DFT results

orthorhombic Pr2Zn5Pb (Cmcm) | r²SCAN | second-order elastic constant C44: 32.7 GPa | second-order elastic constant C55: 57.8 GPa | second-order elastic constant C66: 41.5 GPa
rhombohedral LaNb2Ni9 (R-3m) | r²SCAN | Vzz at the La nucleus: -0.49 ×10²¹ V/m² | La quadrupolar asymmetry parameter ηQ: 0.00 | modulus of the lanthanum nuclear quadrupole coupling e²Qq/h: 2.45 MHz | highest-frequency La NQR line: 0.524 MHz | Vzz at the Nb nucleus: 5.12 ×10²¹ V/m² | Nb quadrupolar asymmetry parameter ηQ: 0.00
orthorhombic Sr4Fe4O11 (Cmmm) | r2SCAN+U | electron effective mass mn* (density of states): 2.1 m0 | NC (300 K): 7.9e+19 cm⁻³ | ΔE to next CB (same spin): 0.00 eV | effective mass of a hole (m*h): 0.87 m0 | DOS effective mass m*_DOS (holes): 1.3 m0 | Nv at 300 K: 3.6e+19 cm⁻³
SrZnS2 (Pca21) | r²SCAN | density: 3.76 g/cm3 | energy above the convex hull of competing phases: 39 meV atom⁻¹ | cohesive energy: 3.98 eV atom⁻¹
orthorhombic pyrophosphoryl fluoride (P2O3F4) (Pcca) | r2SCAN+rVV10 | ⟨V_Bader⟩(P): 2.8 Å3 | ⟨V_Bader⟩(O): 16.5 Å3 | ⟨V_Bader⟩(F): 15.4 Å3
triclinic NbS2F2 (P-1) | r2SCAN+rVV10 | S–S nearest-neighbor distance: 2.02 Å | closest Nb–F contact distance: 2.11 Å
NpPtSb (F-43m) | HSE | theoretical min. direct gap: 0.54 eV
ScPSe3S (P-1) | r2SCAN+rVV10 | DOS effective mass m*_DOS (holes): 2.6 m0 | Nv at 300 K: 1.1e+20 cm⁻³ | energy separation between the two highest valence bands: 0.00 eV
TbVB4 (Pbam) | r²SCAN | R(450 nm): 45 % | R(550 nm): 46 % | R(633 nm): 47 % | R(650 nm): 48 %
cubic Cd7Sn (Fm-3m), keeping the Ag7Sn lattice | r²SCAN | lowest Γ-point phonon frequency excluding acoustic modes (imaginary reported as negative): 68.46 cm-1
monoclinic RbHgF2 (Pm) | r2SCAN shifted to the HSE06 gap | refractive index in the long-wavelength limit: 1.70 | electronic dielectric constant: 2.88 | n(589 nm): 1.74 | long-wavelength birefringence: 0.201 | optical anisotropy Δn (589 nm): 0.250 | Vd: 19
Sn6Sb2AsTe3 (C2/m) | r2SCAN+rVV10 | Fermi-level DOS projected onto Te 5s orbitals (per eV per Te atom): 0.019 | Fermi-level DOS projected onto Te 5p orbitals (per eV per Te atom): 0.56